crystal  space group  method  remark  result
Mo₆BaS₈  R3̄, #148  DFT (PBE)  -  net magnetic moment 0.00 μB per formula unit
Pd2AgHg  P4/mmm  DFT (r2SCAN)  -  net moment 0.00 μB per formula unit
TlNaTe₂  I4̄2d, #122  DFT (r2SCAN)  -  net moment per formula unit 0.00 μB
VTi₇MgLu₁₅O₄₀  P1, #1  r²SCANh  -  magnetic moment per formula unit 0.00 μB
Ga₃₇Zn₁₇Nb₉Ti₉  Immm, #71  DFT (r2SCAN)  -  magnetic moment 0.00 μB/formula unit
W₃Fe  Fm3̄m, #225  DFT (LDA)  another spin order may be lower  net moment 1.79 μB/formula unit
InCuTb₂C  P4/mmm, #123  MVS  another spin order may be lower  magnetic moment 12.58 μB/formula unit
IrCo₃  Immm, #71  TM  another spin order may be lower  total spin moment per formula unit 6.50 μB
Ruddlesden-Popper Al₂La₂SrO₇  -  DFT (r2SCAN)  -  net moment 0.00 μB per formula unit
CdB4N4  P-6m2  DFT (r2SCAN)  -  net moment 0.00 μB per formula unit
IrPS  Pca21  DFT (PBE)  -  net moment 0.00 μB/formula unit
NbTi₃  Cmcm, #63  DFT (r2SCAN)  -  total magnetic moment 0.00 μB per formula unit